Calculated properties

At the r2SCAN+U+rVV10 level, orthorhombic Cs2FeSnBr6 (Immm) shows an energy above hull (E_hull) of 22 meV atom⁻¹, a mass per unit volume of 4.52 g/cc and a formation enthalpy with spin-orbit coupling of -1.345 eV atom⁻¹.
At the r²SCAN level, cubic Mg16ZnAl12 (I-43m) shows a Zn 3d contribution to N(E_F) in states per eV per Zn atom of 0.005 and an Al 3p contribution to N(E_F) in states per eV per Al atom of 0.31.
At the r²SCAN level, TbNiGe (Pnma) shows an intraband plasma frequency of 3.46 eV, a root-mean-square Fermi velocity of 3.69 ×10⁵ m/s, a product of resistivity and mean free path of 16.1 ×10⁻¹⁶ Ω m², a minimum plasma frequency of 3.03 eV, a max. plasma freq. of 4.13 eV and a best-axis ρλ of 10.9 ×10⁻¹⁶ Ω m².
According to MACE-MPA-0 (machine-learned potential), VSb3N5 (Cm) has a bulk elastic modulus of 61 GPa.
According to r2SCAN+rVV10, C6H18Cl2N6Pt (P21/c) has an n-type DOS effective mass of 14 mₑ, an effective density of states for electrons at T = 300 K of 1.3e+21 cm^-3, an energy distance from the lowest conduction band to the next of 0.00 eV, a hole eff. mass of 12 mₑ, a valence-band density-of-states effective mass of 12 mₑ and an effective DOS N_v (T = 300 K) of 1e+21 cm^-3.
According to GW (G₀W₀@r2SCAN), trigonal Ca2MgS3 (P-3m1) has a theoretical band gap of 4.59 eV.
At the r2SCAN + spin-orbit coupling level, hole transport in cubic CaPd3O4 (Pm-3n) (remark: The undoped crystal's own electrons and holes change the coefficient by 10 μV/K or more up to 10²⁰ per cm³ at 300 K, up to 10²¹ at 600 K and up to 10²¹ at 900 K, and the second set's often at heavier doping and lower temperature too. Those values, of which some even have their sign reversed, hang on the overlap, and on giving electrons and holes the same relaxation time. r2SCAN can close a real gap) shows a highest power factor normalised by the relaxation time at 300 K of 19 ×10¹⁰ W/(m K² s), a highest power factor normalised by the relaxation time at 600 K of 32 ×10¹⁰ W/(m K² s) and a highest power factor normalised by the relaxation time at 900 K of 30 ×10¹⁰ W/(m K² s).
According to r²SCAN, monoclinic Nb5V2Mo5 (C2/m) has a real part of the dielectric constant at a wavelength of 633 nm of -4.0 and an ε″(633 nm) of 28.
According to HSE06 + spin-orbit coupling, CB electrons in cubic Ni2Sc2O7 (Fd-3m) has a highest power factor normalised by the relaxation time at 300 K of 7.7 ×10¹⁰ W/(m K² s), a highest power factor normalised by the relaxation time at 600 K of 20 ×10¹⁰ W/(m K² s) and a highest power factor normalised by the relaxation time at 900 K of 32 ×10¹⁰ W/(m K² s).
According to r2SCAN+rVV10, Fm-3m ZrO2(111) with a R-3m KPrTe2(0001) overlayer has a W_sep of 0.22 J/m2, a shortest film–substrate distance of 2.87 angstrom and an interface dipole potential of -0.63 eV.
At the r²SCAN level, V_Si^× in orthorhombic Sr2Si (silicon chemical potential at its upper limit) shows a formation energy E_f of 2.33 eV.
According to r2SCAN+rVV10, monoclinic Bi6CuZr6S19Cl5 (P21/m) has a mass per unit volume of 4.93 g/cc, an energy relative to the most stable decomposition products of 48 meV atom⁻¹ and a cohesion energy of 4.46 eV atom⁻¹.
At the PET-MAD-S 1.6 (machine-learned potential) level, tetragonal LaPtPdAl2 (P4/nmm) shows a bulk elastic modulus of 98 GPa.
At the r2SCAN+U level, rhombohedral La2CoMnO6 shows an energy above hull (E_hull) of 0.0 meV atom⁻¹ and a mass per unit volume of 6.86 g/cc.
As measured, HgI2 (tetragonal, P42/nmc) has a band gap of 2.13 eV (300 K, direct). At the r2SCAN+rVV10 level, orange HgI2 (P42/nmc) shows a theoretical band gap of 1.60 eV.
At the r²SCAN level, SrPt3Ag2 (P6/mmm) shows an imaginary part of the interband dielectric function at 0.5 eV of 19, an imaginary part of the interband dielectric function at 0.75 eV of 17, an imaginary part of the interband dielectric function at 1 eV of 22, an imaginary part of the interband dielectric function at 1.25 eV of 33, an imaginary part of the interband dielectric function at 1.5 eV of 28 and an imaginary part of the interband dielectric function at 2 eV of 25.
According to r²SCAN, monoclinic AgAlSn (P21/m) has a bulk elastic modulus of 67 GPa.
According to r2SCAN+rVV10, rhombohedral InSb2Te4(10-17) surface (R-3m) (Te termination above SbTe) has a workfunction of 4.47 eV.
At the PET-OMat-S (machine-learned potential) level, tetragonal LuCoIrGe2 (I-4m2) ((001) in-plane biaxial strain of +1.5%) shows an atomic volume of 16.9 A^3/atom.
At the r²SCAN level, monoclinic SrNi2S4 (P21/m) shows a shear modulus μ of 27.8 GPa, a Young's modulus of elasticity of 72.3 GPa, a Poisson's ratio ν of 0.30, a mass per unit volume of 4.12 g/cc, a bulk modulus of elasticity of 58.3 GPa and a universal anisotropy index A^U of 0.85.
At the r2SCAN+rVV10 level, recoil-free γ-ray resonance absorption by antimony-121 in triclinic CdSb2F12 (P-1) shows a δ_IS (Sb, rel. to InSb) of 9.81 mm/s, a Sb quadrupole interaction eQV_zz of -1.91 mm/s, a Sb-site V_zz of 4.36 ×10²¹ V/m² and a Sb quadrupolar asymmetry parameter η_Q of 0.22.
According to r²SCAN, monoclinic Y6RhSe5(11-1) surface (C2/m) has a workfunction of 2.80 eV.
According to r²SCAN, orthorhombic Pt3CuAl (Cmcm) has a Bader partial charge averaged over Pt sites of -0.84 e, a Bader partial charge averaged over Cu sites of 0.31 e and a Bader partial charge averaged over Al sites of 2.20 e.
According to rVV10, trigonal VSn4Te10 (P-3m1) has a theoretical band gap of 0.00 eV.